Task: estimate the PBE result for the bimetallic Cu-on-Pd(111) system at an imposed strain ε = −1%.
Answer: d-band center -1.75 eV, energy of the most favorable exchange with the second layer -0.39 eV, deviation of OH above the scaling line -0.36 eV and oxygen reduction reaction (ORR) overpotential 1.69 V